DFT results

CO2 (No. 180) by MACE-MPA-0 (machine-learned potential) => unit cell volume 77.60 Å³, number of atoms in the cell 9, volume per atom 8.622 Å³
MgNi (No. 166) by MS0 => conventional cell volume (hexagonal axes, 18 atoms) 255.6 Å³
ordered Mg0.25Zn0.75S (No. 166) by r²SCAN => unit cell volume (hexagonal axes, 24 atoms) 397.7 Å³
ordered Cd0.6Hg0.4S0.2Te0.8 (No. 160) by HSE => cell volume V (hexagonal axes) 998.7 Å³, number of atoms in the cell 30, volume per atom 33.29 Å³
MgCo3Mn6O16 (P3m1) by r2SCAN0 (remark: not the ground state) => cell volume 260.5 Å³, number of formula units Z 1, volume per atom 10.02 Å³
Au2AsPSe8 (No. 5) by LDA => conventional cell volume 584.9 Å³, number of formula units Z 2
KTaO3 (No. 221) by GGA-PBEsol => unit cell volume (Z = 1) 63.50 Å³
ZrCu2Si2 (No. 139) by GGA-PBEsol => conventional cell volume (10 atoms) 140.4 Å³, volume per atom 14.04 Å³
MgLuAu2Zn2 (No. 164) by vdW-DF-C09 => unit-cell volume (Z = 1) 105.9 Å³
ScRhZn2Cd2 (No. 44) by mBEEF => volume of the conventional unit cell 203.4 Å³, number of formula units Z 2
MgY2O4 (No. 139) by r²SCAN => unit cell volume 166.6 Å³, number of formula units Z 2
ZnSnN2 (No. 156) by r²SCAN => unit-cell volume (4 atoms) 54.51 Å³